DFT results

Q: What does DFT (r2SCAN) give for calcium gallate (CaGa2O4) (Fd-3m, cubic)?
A: The conventional cell volume (56 atoms) is 655.8 Å³.

Q: What does r2SCAN+rVV10 give for GdGe16PTe30 (P1)?
A: The conventional cell volume (Z = 1) is 1581 Å³.

Q: What does hybrid DFT (HSE06) give for Zr2AlC (R-3m)?
A: The conventional cell volume (hexagonal axes, Z = 3) is 206.1 Å³.

Task: estimate the DFT (r2SCAN) result for Sc4AgS2 (Cmcm, orthorhombic).
Answer: conventional cell volume (Z = 4) 557.2 Å³

Task: estimate the r2SCAN+U+rVV10 result for FeIrCl6 (P-31c, trigonal).
Answer: conventional cell volume 357.8 Å³, number of formula units Z 2 and volume per atom 22.36 Å³

Q: What does DFT (r2SCAN) give for Co4CdIn3 (P4/mmm)?
A: The conventional cell volume (Z = 1) is 117.0 Å³ and the volume per atom is 14.63 Å³.

Q: What does MACE-MPA-0 (machine-learned potential) give for Ta2CrFeRu2 (C2/m, monoclinic)?
A: The conventional cell volume is 175.2 Å³ and the number of atoms in the cell is 12.

Q: What does DFT (PBE) give for CdZnNI (R3m)?
A: The conventional cell volume (hexagonal axes, Z = 3) is 237.2 Å³.

Task: estimate the AM05 result for Heusler Fe2MnSi.
Answer: conventional cell volume (16 atoms) 167.7 Å³

Q: What does r2SCAN+rVV10 give for C10H12N4O4 (P21, monoclinic)?
A: The conventional cell volume (Z = 2) is 506.4 Å³ and the volume per atom is 8.440 Å³.

Task: estimate the MACE-MPA-0 (machine-learned potential) result for iron monoboride (FeB) (P-6m2, hexagonal).
Answer: conventional cell volume 16.59 Å³ and number of atoms in the cell 2

Task: estimate the MACE-MPA-0 (machine-learned potential) result for LaCu2 (P6/mmm, hexagonal).
Answer: conventional cell volume (3 atoms) 63.28 Å³

Q: What does r2SCAN+rVV10 give for Ce2Ag5CdTe6 (P1, triclinic)?
A: The conventional cell volume (Z = 1) is 403.6 Å³ and the volume per atom is 28.83 Å³.

Q: What does DFT (r2SCAN) give for V2O4F (Pmmn, orthorhombic)?
A: The conventional cell volume is 175.6 Å³ and the number of formula units Z is 2.

Task: estimate the PBE+D3(BJ) result for BiSbS3 (Cm).
Answer: conventional cell volume 484.2 Å³ and number of formula units Z 4

Task: estimate the PET-OMat-S (machine-learned potential) result for TiWO5 (Pmn21).
Answer: conventional cell volume (Z = 2) 190.0 Å³ and volume per atom 13.57 Å³

Q: What does DFT-LDA give for LiBeAs (P4/nmm, tetragonal)?
A: The conventional cell volume (Z = 2) is 81.65 Å³ and the volume per atom is 13.61 Å³.

Q: What does AM05 give for AuCu3-type TmPt3?
A: The conventional cell volume is 65.08 Å³, the number of atoms in the cell is 4 and the volume per atom is 16.27 Å³.

Task: estimate the DFT (PBEsol) result for Li2CdAl (F-43m, cubic).
Answer: conventional cell volume (Z = 4) 264.6 Å³

Q: What does HSE12 give for WMoIrPt (Pmmm, orthorhombic)?
A: The conventional cell volume is 58.95 Å³ and the number of atoms in the cell is 4.

Q: What does DFT (r2SCAN) give for Co6Sn2B (Fm-3m)?
A: The conventional cell volume is 425.9 Å³ and the number of atoms in the cell is 36.

Q: What does DFT-LDA give for Pb5Se4Te (R3m, rhombohedral)?
A: The conventional cell volume (hexagonal axes) is 1071 Å³ and the number of formula units Z is 3.

Q: What does DFT (r2SCAN) give for Y8CoCu2 (C2/m, monoclinic)?
A: The conventional cell volume is 569.1 Å³, the number of formula units Z is 2 and the volume per atom is 25.87 Å³.

Q: What does r2SCAN+U+rVV10 give for TiCO3 (P21, monoclinic)?
A: The conventional cell volume (80 atoms) is 916.8 Å³.

Task: estimate the SevenNet-l3i5 (machine-learned potential) result for Au2AgIn (I4/mmm, tetragonal).
Answer: conventional cell volume 152.1 Å³ and number of atoms in the cell 8

Task: estimate the DFT (PBEsol) result for Zr2GeAs3 (P-4m2).
Answer: conventional cell volume 110.9 Å³ and number of atoms in the cell 6

Q: What does MACE-MPA-0 (machine-learned potential) give for InGa2N3 (Cm)?
A: The conventional cell volume is 312.3 Å³ and the number of formula units Z is 4.

Q: What does DFT (PBEsol) give for Cu2ZnPbO4 (P-3m1, trigonal)?
A: The conventional cell volume is 112.0 Å³ and the number of formula units Z is 1.

Q: What does SevenNet-l3i5 (machine-learned potential) give for TiNbN2 (P-6m2)?
A: The conventional cell volume is 41.65 Å³ and the number of atoms in the cell is 4.

Q: What does DFT (PBEsol) give for InAlSb2 (Pmmn)?
A: The conventional cell volume is 197.0 Å³ and the number of formula units Z is 2.

Task: estimate the DFT (r2SCAN) result for SmMgPd (P-62m, hexagonal).
Answer: conventional cell volume 201.2 Å³ and number of atoms in the cell 9

Task: estimate the PBEsol+D3(BJ) result for wurtzite InP (P63mc).
Answer: conventional cell volume 100.6 Å³ and number of formula units Z 2